DFT (r2SCAN) predicts that half-Heusler NbRuSb (F-43m) (remark: signs depend on the cell's orientation) has a piezoelectric constant d14 of -20.5 pC/N.
r²SCAN+rVV10 and r²SCAN gives Cd5SeS4 (R3m, No. 160) (remark: signs depend on the cell's orientation) a piezoelectric constant d15 of -7.6 pC/N, a piezoelectric constant d22 of -5.3 pC/N, a piezoelectric constant d31 of -3.8 pC/N and a piezoelectric constant d33 of 7.6 pC/N.